Calculated properties

Calculations on BaRhIn₄ (Cmcm) with r²SCAN yield a calculated bandgap energy of 0.00 eV.

Calculations on U₃Rh₃Sb₄ (I4̄3d) with r²SCAN yield a magnetic moment of 0.00 Bohr magnetons per atom.

With r²SCAN with spin–orbit coupling, we obtain for HgBeSe2 (I-42d) a thermopower S (undoped, a direction, 900 K) of -500 μV K⁻¹ and a thermopower S (undoped, c direction, 900 K) of -408 μV K⁻¹.

Calculations on CoP₄O₁₁ (P2₁/c) with r²SCAN+U yield an energy above the convex hull of 0.0 meV/atom and a ρ_calc of 2.84 g/cm3.

Calculations on holes in Mg₂ZnS₃ (Cc) with HSE06 with spin–orbit coupling yield a thermoelectric power (TEP) at room temperature with doping of 1e+18 per cubic centimetre of 639 μV K⁻¹, a thermoelectric power (TEP) at room temperature with doping of 1e+19 per cubic centimetre of 441 μV K⁻¹, a thermoelectric power (TEP) at room temperature with doping of 1e+20 per cubic centimetre of 254 μV K⁻¹ and a thermoelectric power (TEP) at room temperature with doping of 1e+21 per cubic centimetre of 104 μV K⁻¹.

Calculations on AuAsSe (Pca21) with r²SCAN+rVV10 yield a compression modulus of 44 GPa.

Calculations on ZrPdSn (F4̄3m) with r²SCAN with the gap of HSE06, with independent particles yield a film extinction coefficient at 365 nm of 3.00 and an optical constant n of the film at a wavelength of 365 nm of 3.29.

Calculations on Cs₂SrCaCl₆ (Fm3̄m) with LDA (remark: doubtful) yield a reciprocal of the direction-averaged inverse hole effective mass of 1.665 m_0.

With r²SCAN with HSE06 band edges, we obtain for a Ti monovacancy (V_Ti) in Ti₂RhIrAs₂ (Pm) (Wyckoff position 1a (0, 0, 0)) an emission bandwidth at room temperature for electron capture by a center of charge -3 of 0.21 eV.

Calculations on Ga2AlPAs2 (P3m1) (+1.5% biaxial strain in the (0001) plane) with PBEsol yield a lowest Γ-point phonon frequency excluding acoustic modes (imaginary reported as negative) of 56.59 cm-1, a mean κ_lat (T = 300 K) of 28.92 W/(m K), a basal-plane (⊥ c) lattice thermal conductivity at room temperature of 31.87 W/(m K), a lattice thermal conductivity κ_L along c at room temperature of 23.03 W/(m K) and a Tr(κ_L)/3 at room temperature with zero isotopic mass variance of 29.34 W/(m K).

With r²SCAN, we obtain for BaNiS₂ (P4/nmm) (remark: has imaginary modes; without LO-TO splitting) a maximum zone-center phonon frequency (no LO-TO splitting) of 312 cm-1.

Calculations on monolayer MoSSe (Se side down) contacted by NiAl (110) with r²SCAN+rVV10 yield an unrelaxed work of separation W_sep of 0.637 J/m2, an interlayer distance of 2.52 angstrom, a contact work function of 4.87 eV and a change in vacuum level upon adsorption of the 2D material of 0.266 eV.

Calculations on ZrNiCuAl (P3̄m1) with EAM (force field) yield a lowest Γ-point phonon frequency excluding acoustic modes (imaginary reported as negative) of 88.96 cm-1.

With HSE06, we obtain for BeCdGe₂As₄ (I4̄) a high-frequency dielectric constant of 11.8, a refractive index of 3.43, a birefringence of 0.067, a reflectivity below the band gap of 0.301 and a high-frequency polarizability α_∞ of 33.5 Å³ per formula unit.

Calculations on the (10-10) surface of Mg2MoB6 (P6/mmm) (ending in MgB2 over MoB2) with r²SCAN yield an average surface stress (f_xx + f_yy)/2 (positive in tension) of 0.7 N/m.

Calculations on LiAgPd₂F₈ (Cmmm) with r²SCAN yield a magnetic moment of 0.00 Bohr magnetons per atom.